B2SeS2 (space group I-4) was studied in r2SCAN+rVV10, where its density equals 2.79 g/cm³, its energy above competing phases equals -8 meV/atom and its cohesive energy equals 4.69 eV/atom.
Within r2SCAN+rVV10, RbCuGa2Br8 (space group P-3) is found to have an electrons per atom (filled shells, Rb 4p) of 6.0, a band centre from the valence band top (filled shells, Rb 4p) of -10.90 eV, an electrons per atom (filled shells, Cu 3d) of 9.9, a band centre from the valence band top (filled shells, Cu 3d) of -0.58 eV, an electrons per atom (filled shells, Ga 4s) of 1.0 and a band centre from the valence band top (filled shells, Ga 4s) of -8.66 eV.
Within DFT (PBEsol), Mn2Au3 (space group I4/mmm) ((001) biaxial strain, ε∥ = +3%, ε⊥ = 0) is found to have a net magnetic moment of 1.64 μB/atom.
the Ba2Zn(1 0 7) surface (space group I4/mmm) was studied in r2SCAN+rVV10, where its surface energy equals 0.47 J/m2.
Eu2STe (space group P4/mmm) (ε_[100] = +1%, uniaxial) was studied in SevenNet-l3i5 (machine-learned potential), where its energy relative to the unstrained cell equals 0.475 meV/atom and its uniaxial stress, positive in tension equals 0.494 GPa.
Au2SbS2 (space group C2/m) was studied in r2SCAN + SOC (remark: The undoped crystal's own electrons and holes change the coefficient by 10 μV/K or more up to 10¹⁸ per cm³ at 600 K and up to 10¹⁹ at 900 K, and the second set's often at heavier doping and lower temperature too. Those values, of which some even have their sign reversed, hang on the gap, and on giving electrons and holes the same relaxation time. r2SCAN usually makes a gap too narrow. HSE06 gives these bands a gap of 1.18 eV), where its undoped conductivity over relaxation time (600 K) equals 0.0097 ×10¹⁸ per Ω m s and its undoped conductivity over relaxation time (900 K) equals 0.19 ×10¹⁸ per Ω m s.
Within HSE06 + SOC, the junction between Al0.625Ga0.375P and Al0.5Ga0.5P on GaP(110) is found to have an electron barrier from the first layer into the second of 0.066 eV, a hole barrier from the first layer into the second of -0.065 eV, a computed first layer's gap of 2.199 eV and a computed second layer's gap of 2.200 eV.
the minrecordite CaZn(CO3)2(0001) surface (outermost layer half a layer of Zn, subsurface CO3, from the bulk band edges) was studied in DFT (r2SCAN), where its surface electron affinity equals 1.79 eV.